{"formula": "rhombohedral Sn2CSi", "sg": "R3m, rhombohedral", "xc": "optB86b-vdW", "remark": "doubtful: it includes the strain energy of another functional's geometry", "formation energy per atom [eV atom⁻¹]": 0.49}